{"formula": "MgSc₂Sn", "sg": "P4/mmm", "xc": "GGA-PBEsol", "elastic constant C13 [GPa]": 55.65, "elastic constant C33 [GPa]": 96.84, "elastic constant C44 [GPa]": 61.80, "Drude plasma energy (mean over directions) [eV]": 3.547, "Drude plasma energy (in the basal plane) [eV]": 3.784, "Drude plasma energy (along c) [eV]": 3.017}
{"formula": "C₈H₁₂CuN₆O₆S₂", "sg": "P2₁/c", "xc": "r²SCAN+rVV10", "net magnetic moment [μB per atom]": 0.03}
{"formula": "amorphous Al58Zr35Hf7 oxide", "xc": "r²SCAN+rVV10", "remark": "a learned potential made the glass", "density [g/cm³]": 4.726, "Young's modulus [GPa]": 148, "mean coordination of the cations": 5.50, "mean bond length [Å]": 1.974, "formation energy [eV/atom]": -3.42}
{"formula": "Rb₃NaTl₂Cl₆", "sg": "C2/m", "xc": "r²SCAN+rVV10", "field gradient Vzz (Na) [×10²¹ V/m²]": 0.093, "field gradient's asymmetry (Na)": 0.85, "quadrupole coupling size (Na) [MHz]": 0.233, "highest NQR line (Na) [MHz]": 0.130, "field gradient Vzz (Tl) [×10²¹ V/m²]": 3.67, "field gradient's asymmetry (Tl)": 0.13}
{"formula": "ordered BaTe₀.₅Se₀.₅", "sg": "R3̄m", "xc": "HSE", "theoretical band gap [eV]": 2.39}
{"formula": "C2H6MgO6", "sg": "Pbca", "xc": "HSE", "theoretical least direct gap [eV]": 6.93, "theoretical band gap with spin-orbit coupling [eV]": 6.93}
{"formula": "YGe", "sg": "I4₁/amd", "xc": "r²SCAN", "elastic constant (C11) [GPa]": 119, "elastic constant (C12) [GPa]": 103, "elastic constant (C13) [GPa]": 31.7, "elastic constant (C33) [GPa]": 178, "elastic constant (C44) [GPa]": 23.1, "elastic constant (C66) [GPa]": 92.1}
{"formula": "LaMgGa₄", "sg": "P6/mmm", "xc": "r²SCAN", "reflectance (450 nm) [%]": 59, "reflectance (550 nm) [%]": 63, "reflectance (633 nm) [%]": 68, "reflectance (650 nm) [%]": 68}
{"formula": "Nb₂V₄Co₃C₃", "sg": "C2/c", "xc": "r²SCAN", "formation energy [eV per atom]": -0.39}
{"formula": "Co₄Al₁₃", "sg": "C2/m", "xc": "r²SCAN", "permittivity at 633 nm (ε1)": 13, "permittivity at 633 nm (ε2)": 22}
{"formula": "Fe₃PtNi₂", "sg": "Cmmm", "case": "under +3.6% shear between [001] and [100]", "xc": "GGA-PBEsol", "mean distance to the nearest neighbour [Å]": 2.481, "shortest distance from Fe to its first shell of neighbours [Å]": 2.456, "longest distance from Fe to its first shell of neighbours [Å]": 2.605}
{"formula": "CoAlSi", "sg": "F4̄3m", "xc": "MACE-MPA-0 (machine-learned potential)", "remark": "without LO-TO splitting", "highest zone-center phonon frequency [cm⁻¹]": 294}